First-principles data

When the Zn0.5625Mg0.4375S0.5Te0.5/Hg0.0625Cd0.9375S0.9375Se0.0625 interface on a (001) InP substrate is calculated with HSE06 + spin-orbit coupling, the ΔE_c (Hg0.0625Cd0.9375S0.9375Se0.0625 relative to Zn0.5625Mg0.4375S0.5Te0.5) is -1.251 eV, the ΔE_v (Zn0.5625Mg0.4375S0.5Te0.5 relative to Hg0.0625Cd0.9375S0.9375Se0.0625) is 0.675 eV, the calculated band gap E_g of Zn0.5625Mg0.4375S0.5Te0.5 is 2.484 eV and the calculated band gap E_g of Hg0.0625Cd0.9375S0.9375Se0.0625 is 1.908 eV.
When the Cd0.8125Mg0.1875S0.8125Te0.1875/In0.5Ga0.5As0.625Sb0.375 interface on a (110) InAs substrate is calculated with HSE06 + spin-orbit coupling (remark: this method failed a lab check: barrier for electrons), the ΔE_c (In0.5Ga0.5As0.625Sb0.375 relative to Cd0.8125Mg0.1875S0.8125Te0.1875) is -0.206 eV.
When the In0.25Ga0.75As0.625Sb0.375/AlSb interface on a (001) InAs substrate is calculated with HSE06 + spin-orbit coupling, the ΔE_c (AlSb relative to In0.25Ga0.75As0.625Sb0.375) is 1.01 eV, the ΔE_v (In0.25Ga0.75As0.625Sb0.375 relative to AlSb) is 0.213 eV, the calculated band gap E_g of In0.25Ga0.75As0.625Sb0.375 is 0.192 eV and the calculated band gap E_g of AlSb is 1.42 eV.
We ran a dielectric-dependent hybrid + spin-orbit coupling on YAl0.5Sc0.5O3/Na0.5Ag0.5SbO3 on YAl0.5Sc0.5O3(001) (remark: this method failed a lab check: barrier for electrons) and found that its ΔE_c (Na0.5Ag0.5SbO3 relative to YAl0.5Sc0.5O3) is -4.608 eV.
When the Al0.8125In0.1875N/Ga0.75Al0.25N interface on a (0001) GaN substrate is calculated with HSE06 + spin-orbit coupling, the ΔE_c (Ga0.75Al0.25N relative to Al0.8125In0.1875N) is -0.0352 eV and the calculated band gap E_g of Ga0.75Al0.25N is 3.68 eV.
We ran HSE06 + spin-orbit coupling on the AlN/GaN interface on a (0001) Al0.125Ga0.875N substrate and found that its ΔE_c (GaN relative to AlN) is -1.370 eV, its calculated band gap E_g of AlN is 5.149 eV and its calculated band gap E_g of GaN is 3.241 eV. As measured, the interface of AlN with GaN has a conduction band offset of 2 eV (AlN's edge is the higher).
When Ge0.875Sn0.125/Si0.21875Ge0.65625Sn0.125 on Ge0.875Sn0.125(001) is calculated with HSE06 + spin-orbit coupling, the ΔE_c (Si0.21875Ge0.65625Sn0.125 relative to Ge0.875Sn0.125) is 0.282 eV, the ΔE_v (Ge0.875Sn0.125 relative to Si0.21875Ge0.65625Sn0.125) is 0.106 eV, the calculated band gap E_g of Ge0.875Sn0.125 is 0.268 eV and the calculated band gap E_g of Si0.21875Ge0.65625Sn0.125 is 0.656 eV.
We ran HSE06 + spin-orbit coupling on Hg0.5Mg0.5S/Zn0.75Cd0.25S0.8125Te0.1875 on GaAs(110) and found that its ΔE_c (Zn0.75Cd0.25S0.8125Te0.1875 relative to Hg0.5Mg0.5S) is 0.568 eV, its ΔE_v (Hg0.5Mg0.5S relative to Zn0.75Cd0.25S0.8125Te0.1875) is -0.506 eV, its calculated band gap E_g of Hg0.5Mg0.5S is 2.008 eV and its calculated band gap E_g of Zn0.75Cd0.25S0.8125Te0.1875 is 2.070 eV.
We ran a dielectric-dependent hybrid + spin-orbit coupling on the LaLuO3/LaScO3 interface on a (001) BaSnO3 substrate (remark: this method failed a lab check: barrier for electrons) and found that its ΔE_c (LaScO3 relative to LaLuO3) is -0.837 eV.
We ran HSE06 + spin-orbit coupling on the GaP0.25As0.75/GaAs interface on a (001) GaAs0.875P0.125 substrate and found that its ΔE_c (GaAs relative to GaP0.25As0.75) is -0.124 eV, its ΔE_v (GaP0.25As0.75 relative to GaAs) is -0.110 eV, its calculated band gap E_g of GaP0.25As0.75 is 1.570 eV and its calculated band gap E_g of GaAs is 1.335 eV.
When the Ga0.1875In0.8125As/InP0.3125As0.6875 interface on a (001) InP0.3125As0.6875 substrate is calculated with HSE06 + spin-orbit coupling, the ΔE_c (InP0.3125As0.6875 relative to Ga0.1875In0.8125As) is 0.112 eV, the ΔE_v (Ga0.1875In0.8125As relative to InP0.3125As0.6875) is 0.124 eV, the calculated band gap E_g of Ga0.1875In0.8125As is 0.369 eV and the calculated band gap E_g of InP0.3125As0.6875 is 0.605 eV.
We ran HSE06 + spin-orbit coupling on the Cd0.75Hg0.25Se/MgS0.0625Se0.5625Te0.375 interface on a (001) GaSb substrate and found that its ΔE_c (MgS0.0625Se0.5625Te0.375 relative to Cd0.75Hg0.25Se) is 1.686 eV, its ΔE_v (Cd0.75Hg0.25Se relative to MgS0.0625Se0.5625Te0.375) is 0.230 eV, its calculated band gap E_g of Cd0.75Hg0.25Se is 0.918 eV and its calculated band gap E_g of MgS0.0625Se0.5625Te0.375 is 2.834 eV.